C$_{5}$H$_{8}$Cu$_{2}$N$_{4}$ [Pna2$_{1}$] by r²SCAN+rVV10 -> theoretical bandgap energy 2.42 eV
InAl$_{6}$N$_{7}$ [Imm2] by BLYP (remark: doubtful: it includes the strain energy of another functional's geometry) -> formation energy per atom -1.25 eV atom⁻¹